* Hg₃OsF₆ in C2/m: r2SCAN+rVV10 heat of formation -1.54 eV per atom
* In2TeO6 in P321, at 300 K: r²SCAN phonon frequency at 50% of cumulative κ_lat (grain size 100 nm) 69 cm-1, phonon frequency at 90% of cumulative κ_lat (grain size 100 nm) 174 cm-1
* Fd-3m TiW(100) [bcc (100)] on Fm-3m Pt(100): r2SCAN+rVV10 interfacial work of separation 5.78 J m-2, shortest interatomic distance across the interface 2.36 Å, contact potential difference V_CPD -1.85 eV
* WPd₄Pt₄ in I4/mmm: r²SCAN mean net atomic charge of W from Bader analysis 1.46 e, mean net atomic charge of Pd from Bader analysis -0.02 e, mean net atomic charge of Pt from Bader analysis -0.35 e
* Ba₂Pt₄In₃Bi in P4̄m2: r²SCAN absolute value of the nuclear quadrupole coupling constant of bismuth 228 MHz, maximum bismuth nuclear quadrupole resonance (NQR) frequency 38.0 MHz
* rock-salt TbTe: r2SCAN+rVV10 spectral reflectance R(λ) at 450 nm 10 %, spectral reflectance R(λ) at 550 nm 27 %, spectral reflectance R(λ) at 633 nm 47 %, spectral reflectance R(λ) at 650 nm 51 %
* BaAsO₃ in P1: r²SCAN heat of formation -2.25 eV per atom
* BiFe₂CmO₆ in Pmc2₁: r2SCAN+U E above hull 17 meV atom⁻¹, density 9.23 g/cm3, total moment μ_tot 0.00 μB per formula unit, spin-orbit-corrected formation energy per atom -2.060 eV per atom
* ScAlCO in R3̄m, (011̄2)-oriented surface, top layer Al, then O: r²SCAN surface formation energy 1.61 J m-2
* CaLa2PdO6 in P21/c: r²SCAN (remark: without LO-TO splitting) ω_max(Γ) 622 cm-1
* AgPtGaO₄ in Imma: r2SCAN shifted to the HSE06 gap calculated absorption edge offset above Eg 0.53 eV, photon energy hν at the 10 per micron onset of direct absorption 2.98 eV, α_dir(589 nm) 0.00 per μm, ideal solar cell efficiency η (thickness L = 0.5 μm, direct absorption) 7.3 %
* Ta2MoSe4Te2 in P3m1: r²SCAN (remark: doubtful: it includes the strain energy of another functional's geometry) heat of formation -0.71 eV per atom
* pentatitanium trisilicide (101̄1) on a CuRhO₂ (101̄4) substrate: r2SCAN+rVV10 with HSE06 band edges (remark: this method failed a lab check: a barrier's change between two metals on one substrate) electron Schottky barrier 0.77 eV, hole Schottky barrier 1.52 eV
* melilite-type Ba₂MgGe₂O₇: r²SCAN (remark: signs depend on the cell's orientation) electronic EO coefficient r41^el -0.02 pm/V, electronic EO coefficient r63^el -0.02 pm/V
* CsTl₂SbCl₆ in R3: r2SCAN+rVV10 absolute value of the nuclear quadrupole coupling constant of antimony 74.3 MHz, maximum antimony nuclear quadrupole resonance (NQR) frequency 22.3 MHz
* Y(SeO₃)F in P2₁/m, (001)-oriented surface, top layer O, then Se, from the bulk band edges: HSE06 surface IP 7.56 eV